First-principles data

HSE06+SOC predicts that n-type carriers in ScPtBi [F-43m] has a Seebeck coefficient (1e+18 cm⁻³ doping, 600 K) of 2 μV K⁻¹, a Seebeck coefficient (1e+19 cm⁻³ doping, 600 K) of -54 μV K⁻¹ and a Seebeck coefficient (1e+20 cm⁻³ doping, 600 K) of -105 μV K⁻¹. r2SCAN+U gives Tl2VF6 [C2/m] an EFG tensor eigenvalue Vzz for Tl of -1.59 ×10²¹ V/m², an EFG asymmetry parameter η at the Tl site of 0.91, an EFG tensor eigenvalue Vzz for V of 8.73 ×10²¹ V/m², an EFG asymmetry parameter η at the V site of 0.14, a modulus of the vanadium nuclear quadrupole coupling e²Qq/h of 11.0 MHz and a highest V NQR frequency of 2.35 MHz. r²SCAN gives Ba2Cu4GeSb3 [P-4m2] a stiffness coefficient c11 of 101 GPa, a stiffness coefficient c12 of 48.1 GPa, a stiffness coefficient c13 of 46.9 GPa, a stiffness coefficient c33 of 95.0 GPa, a stiffness coefficient c44 of 35.4 GPa and a stiffness coefficient c66 of 36.0 GPa. r²SCAN gives NiPt (100) [C2/m] (outermost layer Pt, subsurface Ni) a surface formation energy of 1.79 J m-2. r2SCAN+rVV10 gives MnGeON [P4/nmm] an EFG tensor eigenvalue Vzz for N of -0.06 ×10²¹ V/m², an EFG asymmetry parameter η at the N site of 0.00, a modulus of the nitrogen nuclear quadrupole coupling e²Qq/h of 0.029 MHz and a highest N NQR frequency of 0.022 MHz. r2SCAN+rVV10 predicts that Ag2TeSeS2 [Cc] has a formation energy of -0.07 eV/atom. r²SCAN gives Sr2PtAl [R3m] (+2% strain applied along the [11-20] axis) a lowest zone-center optical phonon frequency (negative if imaginary) of 67.33 cm⁻¹. r2SCAN+rVV10 gives KErS2 [R-3m] (remark: 4f levels left out) a distance to the convex hull of 0.0 meV per atom and a volumetric mass density of 4.52 g/cm3.